At the r2SCAN+rVV10 level, Br4 Cl2 Cs2 Pd1 (No. 139) shows a unit cell volume (18 atoms) of 567.7 Å³. At the r2SCAN meta-GGA level, PrNiGa (P4/nmm) shows a unit cell volume of 123.3 Å³ and a number of formula units Z of 2.